compound & space group & theory & result \\
\hline
cubic CdNa2F6 & Fm-3m, cubic & r²SCAN & unit cell volume (Z = 4) 489.5 Å³ \\
monoclinic CuCo & P2/m, monoclinic & GGA-PBEsol & unit cell volume 86.98 Å³; number of formula units Z 4 \\
tetragonal HfPS & P4/nmm, tetragonal & r²SCAN & unit cell volume (6 atoms) 99.78 Å³ \\
tetragonal YMg2Si2 & P4/mmm, tetragonal & r²SCAN & unit cell volume 100.8 Å³; number of atoms in the cell 5 \\